Computed values

Crystal  Space group  System  Method  Remark  Result
HgAsP  R3m  electrons  r²SCAN + SOC  The undoped crystal's own electrons and holes change the coefficient by 10 μV/K or more up to 10¹⁸ per cm³ at 600 K and up to 10¹⁹ at 900 K, and the second set's often at heavier doping and lower temperature too. Those values hang on the gap, and on giving electrons and holes the same relaxation time. r2SCAN usually makes a gap too narrow. HSE06 gives these bands a gap of 0.70 eV  Seebeck coefficient at 900 K (doping 1e+18 per cm³) -156 μV/K; Seebeck coefficient at 900 K (doping 1e+19 per cm³) -327 μV/K; Seebeck coefficient at 900 K (doping 1e+20 per cm³) -256 μV/K; Seebeck coefficient at 900 K (doping 1e+21 per cm³) -104 μV/K
LiAlSe2  Pna21  positive charge carriers (holes)  HSE06 + SOC  -  Seebeck coefficient at 900 K (doping 1e+18 per cm³) 707 μV/K; Seebeck coefficient at 900 K (doping 1e+19 per cm³) 509 μV/K; Seebeck coefficient at 900 K (doping 1e+20 per cm³) 314 μV/K; Seebeck coefficient at 900 K (doping 1e+21 per cm³) 138 μV/K
ThCu2Si2  I4/mmm  conduction-band electrons  r²SCAN + SOC  The undoped crystal's own electrons and holes change the coefficient by 10 μV/K or more up to 10²¹ per cm³ at 300 K, up to 10²¹ at 600 K and up to 10²¹ at 900 K, and the second set's often at heavier doping and lower temperature too. Those values, of which some even have their sign reversed, hang on the overlap, and on giving electrons and holes the same relaxation time. r2SCAN can close a real gap  Seebeck coefficient at 900 K (doping 1e+18 per cm³) -3 μV/K; Seebeck coefficient at 900 K (doping 1e+19 per cm³) -3 μV/K; Seebeck coefficient at 900 K (doping 1e+20 per cm³) -3 μV/K; Seebeck coefficient at 900 K (doping 1e+21 per cm³) -9 μV/K
ThGeS  I4/mmm  positive charge carriers (holes)  HSE06 + SOC  -  Seebeck coefficient at 900 K (doping 1e+18 per cm³) 57 μV/K; Seebeck coefficient at 900 K (doping 1e+19 per cm³) 56 μV/K; Seebeck coefficient at 900 K (doping 1e+20 per cm³) 54 μV/K
In4S3  Pnnm  positive charge carriers (holes)  HSE06 + SOC  -  Seebeck coefficient at 900 K (doping 1e+18 per cm³) 584 μV/K; Seebeck coefficient at 900 K (doping 1e+19 per cm³) 399 μV/K; Seebeck coefficient at 900 K (doping 1e+20 per cm³) 215 μV/K; Seebeck coefficient at 900 K (doping 1e+21 per cm³) 66 μV/K
YPd2Sb  Fm-3m  holes  r²SCAN + SOC  The undoped crystal's own electrons and holes change the coefficient by 10 μV/K or more up to 10²¹ per cm³ at 300 K, up to 10²¹ at 600 K and up to 10²¹ at 900 K, and the second set's often at heavier doping and lower temperature too. Those values, of which some even have their sign reversed, hang on the overlap, and on giving electrons and holes the same relaxation time. HSE06 gives these bands no gap  Seebeck coefficient at 900 K (doping 1e+18 per cm³) -15 μV/K; Seebeck coefficient at 900 K (doping 1e+19 per cm³) -15 μV/K; Seebeck coefficient at 900 K (doping 1e+20 per cm³) -15 μV/K; Seebeck coefficient at 900 K (doping 1e+21 per cm³) -13 μV/K
LuBi2O4Cl  P4/mmm  conduction-band electrons  r²SCAN + SOC  -  Seebeck coefficient at 900 K (doping 1e+18 per cm³) -493 μV/K; Seebeck coefficient at 900 K (doping 1e+19 per cm³) -298 μV/K; Seebeck coefficient at 900 K (doping 1e+20 per cm³) -126 μV/K
Ca2LaAgSe4  P2/m  conduction-band electrons  r²SCAN + SOC  -  Seebeck coefficient at 900 K (doping 1e+18 per cm³) -616 μV/K; Seebeck coefficient at 900 K (doping 1e+19 per cm³) -421 μV/K; Seebeck coefficient at 900 K (doping 1e+20 per cm³) -226 μV/K; Seebeck coefficient at 900 K (doping 1e+21 per cm³) -57 μV/K
Mg2CdSeS2  Cmc21  conduction-band electrons  r²SCAN + SOC  -  Seebeck coefficient at 900 K (doping 1e+18 per cm³) -460 μV/K; Seebeck coefficient at 900 K (doping 1e+19 per cm³) -266 μV/K; Seebeck coefficient at 900 K (doping 1e+20 per cm³) -103 μV/K
rock-salt NaCl  Fm-3m  positive charge carriers (holes)  HSE06 + SOC  -  Seebeck coefficient at 900 K (doping 1e+18 per cm³) 884 μV/K; Seebeck coefficient at 900 K (doping 1e+19 per cm³) 686 μV/K; Seebeck coefficient at 900 K (doping 1e+20 per cm³) 488 μV/K; Seebeck coefficient at 900 K (doping 1e+21 per cm³) 297 μV/K
breyite (CaSiO3)  P-1  electrons  HSE06 + SOC  -  Seebeck coefficient at 900 K (doping 1e+18 per cm³) -544 μV/K; Seebeck coefficient at 900 K (doping 1e+19 per cm³) -348 μV/K; Seebeck coefficient at 900 K (doping 1e+20 per cm³) -164 μV/K
C14H8Li2O4  P21/c  conduction-band electrons  HSE06 + SOC  -  Seebeck coefficient at 900 K (doping 1e+18 per cm³) -756 μV/K; Seebeck coefficient at 900 K (doping 1e+19 per cm³) -558 μV/K; Seebeck coefficient at 900 K (doping 1e+20 per cm³) -358 μV/K; Seebeck coefficient at 900 K (doping 1e+21 per cm³) -153 μV/K
gamma-InSe  R3m  conduction-band electrons  r²SCAN + SOC  -  Seebeck coefficient at 900 K (doping 1e+18 per cm³) -371 μV/K; Seebeck coefficient at 900 K (doping 1e+19 per cm³) -194 μV/K; Seebeck coefficient at 900 K (doping 1e+20 per cm³) -92 μV/K
α-GeS  -  conduction-band electrons  HSE06 + SOC  -  Seebeck coefficient at 900 K (doping 1e+18 per cm³) -707 μV/K; Seebeck coefficient at 900 K (doping 1e+19 per cm³) -509 μV/K; Seebeck coefficient at 900 K (doping 1e+20 per cm³) -312 μV/K; Seebeck coefficient at 900 K (doping 1e+21 per cm³) -128 μV/K
SnSiSe4  P-42c  positive charge carriers (holes)  r²SCAN + SOC  The undoped crystal's own electrons and holes change the coefficient by 10 μV/K or more up to 10¹⁸ per cm³ at 600 K and up to 10¹⁹ at 900 K, and the second set's often at heavier doping and lower temperature too. Those values, of which some even have their sign reversed, hang on the gap, and on giving electrons and holes the same relaxation time. r2SCAN usually makes a gap too narrow. HSE06 gives these bands a gap of 1.22 eV  Seebeck coefficient at 900 K (doping 1e+18 per cm³) -323 μV/K; Seebeck coefficient at 900 K (doping 1e+19 per cm³) 320 μV/K; Seebeck coefficient at 900 K (doping 1e+20 per cm³) 380 μV/K; Seebeck coefficient at 900 K (doping 1e+21 per cm³) 184 μV/K
PdB2O4  I-42d  positive charge carriers (holes)  HSE06 + SOC  -  Seebeck coefficient at 900 K (doping 1e+18 per cm³) 779 μV/K; Seebeck coefficient at 900 K (doping 1e+19 per cm³) 580 μV/K; Seebeck coefficient at 900 K (doping 1e+20 per cm³) 382 μV/K; Seebeck coefficient at 900 K (doping 1e+21 per cm³) 184 μV/K
YSnF7  P21/c  holes  HSE06 + SOC  The holes are so heavy that they may hop rather than move in bands, which the calculation assumes  Seebeck coefficient at 900 K (doping 1e+18 per cm³) 867 μV/K; Seebeck coefficient at 900 K (doping 1e+19 per cm³) 669 μV/K; Seebeck coefficient at 900 K (doping 1e+20 per cm³) 470 μV/K; Seebeck coefficient at 900 K (doping 1e+21 per cm³) 274 μV/K
CdIn2GeAs4  I-42m  positive charge carriers (holes)  r²SCAN + SOC  The undoped crystal's own electrons and holes change the coefficient by 10 μV/K or more up to 10¹⁸ per cm³ at 300 K, up to 10¹⁹ at 600 K and up to 10¹⁹ at 900 K, and the second set's often at heavier doping and lower temperature too. Those values, of which some even have their sign reversed, hang on the gap, and on giving electrons and holes the same relaxation time. r2SCAN usually makes a gap too narrow. HSE06 gives these bands a gap of 0.44 eV  Seebeck coefficient at 900 K (doping 1e+18 per cm³) -65 μV/K; Seebeck coefficient at 900 K (doping 1e+19 per cm³) 124 μV/K; Seebeck coefficient at 900 K (doping 1e+20 per cm³) 242 μV/K; Seebeck coefficient at 900 K (doping 1e+21 per cm³) 110 μV/K
WMoS4  P-6m2  conduction-band electrons  r²SCAN + SOC  The undoped crystal's own electrons and holes change the coefficient by 10 μV/K or more up to 10¹⁸ per cm³ at 900 K, and the second set's often at heavier doping and lower temperature too. Those values hang on the gap, and on giving electrons and holes the same relaxation time. r2SCAN usually makes a gap too narrow. HSE06 gives these bands a gap of 1.34 eV  Seebeck coefficient at 900 K (doping 1e+18 per cm³) -571 μV/K; Seebeck coefficient at 900 K (doping 1e+19 per cm³) -540 μV/K; Seebeck coefficient at 900 K (doping 1e+20 per cm³) -346 μV/K; Seebeck coefficient at 900 K (doping 1e+21 per cm³) -161 μV/K
Ca3N2  R-3c  conduction-band electrons  r²SCAN + SOC  -  Seebeck coefficient at 900 K (doping 1e+18 per cm³) -486 μV/K; Seebeck coefficient at 900 K (doping 1e+19 per cm³) -294 μV/K; Seebeck coefficient at 900 K (doping 1e+20 per cm³) -124 μV/K
Cu2MgIn2S5  Cm  conduction-band electrons  HSE06 + SOC  -  Seebeck coefficient at 900 K (doping 1e+18 per cm³) -430 μV/K; Seebeck coefficient at 900 K (doping 1e+19 per cm³) -238 μV/K; Seebeck coefficient at 900 K (doping 1e+20 per cm³) -90 μV/K
WMoTe4  Cmm2  holes  HSE06 + SOC  -  Seebeck coefficient at 900 K (doping 1e+18 per cm³) 554 μV/K; Seebeck coefficient at 900 K (doping 1e+19 per cm³) 447 μV/K; Seebeck coefficient at 900 K (doping 1e+20 per cm³) 255 μV/K; Seebeck coefficient at 900 K (doping 1e+21 per cm³) 105 μV/K
BaZr2O5  C2/m  positive charge carriers (holes)  HSE06 + SOC  -  Seebeck coefficient at 900 K (doping 1e+18 per cm³) 746 μV/K; Seebeck coefficient at 900 K (doping 1e+19 per cm³) 548 μV/K; Seebeck coefficient at 900 K (doping 1e+20 per cm³) 350 μV/K; Seebeck coefficient at 900 K (doping 1e+21 per cm³) 156 μV/K
Ba2SrUO6  P21/c  conduction-band electrons  HSE06 + SOC  The electrons are so heavy that they may hop rather than move in bands, which the calculation assumes  Seebeck coefficient at 900 K (doping 1e+18 per cm³) -806 μV/K; Seebeck coefficient at 900 K (doping 1e+19 per cm³) -608 μV/K; Seebeck coefficient at 900 K (doping 1e+20 per cm³) -409 μV/K; Seebeck coefficient at 900 K (doping 1e+21 per cm³) -204 μV/K
Ti(PO4)F  C2/c  electrons  HSE06 + SOC  -  Seebeck coefficient at 900 K (doping 1e+18 per cm³) -815 μV/K; Seebeck coefficient at 900 K (doping 1e+19 per cm³) -617 μV/K; Seebeck coefficient at 900 K (doping 1e+20 per cm³) -419 μV/K; Seebeck coefficient at 900 K (doping 1e+21 per cm³) -224 μV/K
Dy2O3  P-3m1  electrons  HSE06  -  Seebeck coefficient at 900 K (doping 1e+18 per cm³) -714 μV/K; Seebeck coefficient at 900 K (doping 1e+19 per cm³) -517 μV/K; Seebeck coefficient at 900 K (doping 1e+20 per cm³) -325 μV/K; Seebeck coefficient at 900 K (doping 1e+21 per cm³) -173 μV/K
Tl2GeS3  P-1  positive charge carriers (holes)  r²SCAN + SOC  -  Seebeck coefficient at 900 K (doping 1e+18 per cm³) 716 μV/K; Seebeck coefficient at 900 K (doping 1e+19 per cm³) 518 μV/K; Seebeck coefficient at 900 K (doping 1e+20 per cm³) 322 μV/K; Seebeck coefficient at 900 K (doping 1e+21 per cm³) 138 μV/K
rock-salt SrSe  Fm-3m  holes  r²SCAN + SOC  -  Seebeck coefficient at 900 K (doping 1e+18 per cm³) 665 μV/K; Seebeck coefficient at 900 K (doping 1e+19 per cm³) 468 μV/K; Seebeck coefficient at 900 K (doping 1e+20 per cm³) 276 μV/K; Seebeck coefficient at 900 K (doping 1e+21 per cm³) 126 μV/K
olivine-type LiScGeO4  -  conduction-band electrons  r²SCAN + SOC  -  Seebeck coefficient at 900 K (doping 1e+18 per cm³) -600 μV/K; Seebeck coefficient at 900 K (doping 1e+19 per cm³) -403 μV/K; Seebeck coefficient at 900 K (doping 1e+20 per cm³) -218 μV/K; Seebeck coefficient at 900 K (doping 1e+21 per cm³) -98 μV/K
Ca3Ge2P4  P21/c  positive charge carriers (holes)  r²SCAN + SOC  The undoped crystal's own electrons and holes change the coefficient by 10 μV/K or more up to 10¹⁸ per cm³ at 900 K, and the second set's often at heavier doping and lower temperature too. Those values hang on the gap, and on giving electrons and holes the same relaxation time. r2SCAN usually makes a gap too narrow. HSE06 gives these bands a gap of 1.37 eV  Seebeck coefficient at 900 K (doping 1e+18 per cm³) 498 μV/K; Seebeck coefficient at 900 K (doping 1e+19 per cm³) 398 μV/K; Seebeck coefficient at 900 K (doping 1e+20 per cm³) 212 μV/K; Seebeck coefficient at 900 K (doping 1e+21 per cm³) 91 μV/K
δ′-SrSiO3  -  conduction-band electrons  r²SCAN + SOC  -  Seebeck coefficient at 900 K (doping 1e+18 per cm³) -532 μV/K; Seebeck coefficient at 900 K (doping 1e+19 per cm³) -336 μV/K; Seebeck coefficient at 900 K (doping 1e+20 per cm³) -154 μV/K
BeCdSi2P4  I-4  positive charge carriers (holes)  r²SCAN + SOC  -  Seebeck coefficient at 900 K (doping 1e+18 per cm³) 731 μV/K; Seebeck coefficient at 900 K (doping 1e+19 per cm³) 533 μV/K; Seebeck coefficient at 900 K (doping 1e+20 per cm³) 340 μV/K; Seebeck coefficient at 900 K (doping 1e+21 per cm³) 172 μV/K